Calculated properties

| formula | space group | case | functional | remark | result |
|---|---|---|---|---|---|
| Ag₂MnF₈ | C2/m | - | r2SCAN with spin–orbit coupling | - | orbital moments (spins along [1 0 0.05], Ag) 0.006 μB; orbital moments (spins along [1 0 0.05], Mn) -0.018 μB; orbital moments (spins along b, Ag) 0.134 μB; orbital moments (spins along b, Mn) -0.016 μB |
| Na₃Mn(BO₃)(PO₄) | P2₁/m | - | r2SCAN+U | - | electron density of states mass 18 m_e; effective density of conduction states at 300 K 2e+21 per cm³; distance to the next conduction band of its spin 0.01 eV; hole mass 8.9 m_e; hole density of states mass 15 m_e; effective density of valence states at 300 K 1.4e+21 per cm³ |
| PtTe | R-3m | - | r2SCAN+rVV10 | - | density 11.69 g/cm³; energy above competing phases -8 meV/atom; cohesive energy 4.68 eV/atom; states at Fermi level 0.44 per eV per atom |
| Ti₂Ni₅Ir | Pbam | - | DFT-r2SCAN | - | calculated band gap 0.0 eV |
| Na2Cd(SO4)2 | C2/c | electrons | r2SCAN with spin–orbit coupling | - | Seebeck coefficient at 900 K (doping 1e+18 per cm³) -566 μV/K; Seebeck coefficient at 900 K (doping 1e+19 per cm³) -368 μV/K; Seebeck coefficient at 900 K (doping 1e+20 per cm³) -182 μV/K |
| AgCu2CoF8 | P1 | - | r2SCAN+U+rVV10 | - | bulk over shear modulus 2.28; longitudinal sound speed 4.53 km/s; transverse sound speed 2.38 km/s; mean sound speed 2.67 km/s; Debye temperature 349 K; minimum lattice thermal conductivity 1.0 W/(m K) |
| defect chalcopyrite CdAl₂S₄ | I-4 | - | DFT-r2SCAN | - | highest phonon frequency 501 cm-1; highest longitudinal phonon frequency at gamma 501 cm-1; mean phonon frequency 257 cm-1; Debye temperature of the mean phonon frequency 492 K; widest phonon gap 31 cm-1; zero point energy 47.7 meV/atom |
| Bi2ScO4F | C2/m | - | r2SCAN+D3(BJ)-ATM | doubtful | hole mass (harmonic mean over directions) 0.981 m_e |
| Sr₄NiPtCu₂P₄ | Imm2 | +2% (001) biaxial strain | r2SCAN+SOC | - | volume 21 Å³ per atom |
| 1T-TiSe₂ | P-3m1 | As incorporated on the Ti sublattice, substituted fraction x = 1/9 | DFT (LDA) | - | density of states within about 0.4 eV of the Fermi level 0.304 states/eV per atom |
| Sr₂Pd₆BiSb | C2/m | - | DFT-r2SCAN | - | electrons per atom (filled shells, Pd 4d) 9.5; band centre from the Fermi level (filled shells, Pd 4d) -2.74 eV; electrons per atom (filled shells, Bi 6s) 1.7; band centre from the Fermi level (filled shells, Bi 6s) -11.72 eV; electrons per atom (filled shells, Bi 6p) 3.7; band centre from the Fermi level (filled shells, Bi 6p) -3.18 eV |
| amorphous Co66B28W6 | - | - | DFT-r2SCAN | a learned potential made the glass | density 9.21 g/cm³ |
| chalcopyrite BeSnP₂ | - | - | DFT-r2SCAN | signs depend on the cell's orientation | Pockels coefficient (r63) -1.26 pm/V; Pockels coefficient (r41) -0.82 pm/V |
| CaAsP | C2 | - | r2SCAN shifted to the HSE06 gap | - | calculated onset above band gap 0.26 eV; onset of direct absorption at 10 per μm 1.78 eV; direct absorption at 589 nm 15 per μm; efficiency of an ideal solar cell 0.5 μm thick by direct absorption 23.9 % |
| ordered CdTe₀.₅Se₀.₅ | P-4m2 | N incorporated on the Te sublattice, optimal growth conditions for forming the defect | r2SCAN+rVV10 with HSE06 band edges | - | formation energy with Fermi level in mid gap 2.85 eV |
| Al₄SnO₇ | Pmn2₁ | (210) facet, top layer AlO₃, then Al, from the bulk band edges | DFT-r2SCAN | - | surface electron affinity 3.1 eV |